[r2SCAN] BaNd2Mo4O16 [C2/c] (remark: 4f levels left out): energy above the ground-state hull = 0.0 meV/atom, density = 5.29 g/cm³
[r²SCAN+rVV10] C6H12N2O3 [P-1]: energy above the ground-state hull = 101 meV/atom, E_coh = 4.47 eV atom⁻¹, density = 1.44 g/cm³
[r²SCAN+U] PtMn2Ba3O9 [R-3m, #166]: energy above the ground-state hull = 7 meV/atom, density = 7.08 g/cm³, formation enthalpy with spin-orbit coupling = -2.299 eV atom⁻¹
[r2SCAN] RbBa2PuO6 [P21/c]: energy above the ground-state hull = 0.0 meV/atom, E_coh = 5.25 eV atom⁻¹, density = 6.28 g/cm³, formation enthalpy with spin-orbit coupling = -2.801 eV atom⁻¹
[r2SCAN] NbZnF6 [P-1, #2]: energy above the ground-state hull = 20 meV/atom, E_coh = 4.64 eV atom⁻¹, density = 4.13 g/cm³
[r2SCAN] Cs2TiB2O6 [R-3m, #166]: energy above the ground-state hull = 52 meV/atom, E_coh = 5.87 eV atom⁻¹, density = 4.17 g/cm³
[r²SCAN+rVV10] Cs2CdPH [P21/m]: energy above the ground-state hull = 32 meV/atom, E_coh = 2.14 eV atom⁻¹, density = 4.27 g/cm³
[r2SCAN] HoYN2 [R-3m] (remark: 4f levels left out): energy above the ground-state hull = 2 meV/atom, density = 8.09 g/cm³
[r²SCAN+rVV10] HgIn2SnI4 [C2/m]: energy above the ground-state hull = 22 meV/atom, E_coh = 2.35 eV atom⁻¹, density = 6.01 g/cm³, formation enthalpy with spin-orbit coupling = -0.413 eV atom⁻¹
[r²SCAN+rVV10] LaYSe3 [Pnma]: energy above the ground-state hull = 3 meV/atom, E_coh = 5.62 eV atom⁻¹, density = 5.89 g/cm³
[r²SCAN+rVV10] Tl3NdPm2S6 [C2/m] (remark: 4f levels left out): energy above the ground-state hull = 0.0 meV/atom, density = 6.27 g/cm³, formation enthalpy with spin-orbit coupling = -1.656 eV atom⁻¹
[r²SCAN+U] FeP3O11 [C2/c, #15]: energy above the ground-state hull = 129 meV/atom, density = 2.69 g/cm³
[r²SCAN+U] MoAlSc2O6 [R3, #146]: energy above the ground-state hull = 58 meV/atom, density = 4.72 g/cm³
[r2SCAN] InPS4 [I-4, #82]: energy above the ground-state hull = 0.0 meV/atom, E_coh = 3.43 eV atom⁻¹, density = 3.04 g/cm³ [lab value: density = 3.16 g/cm³ (tetragonal)]
[r2SCAN] MgSnF6 [R-3]: energy above the ground-state hull = 0.0 meV/atom, E_coh = 4.45 eV atom⁻¹, density = 3.99 g/cm³, formation enthalpy with spin-orbit coupling = -3.168 eV atom⁻¹
[r2SCAN] KAlB4H16 [Fddd, #70]: energy above the ground-state hull = 0.0 meV/atom, E_coh = 3.25 eV atom⁻¹, density = 0.96 g/cm³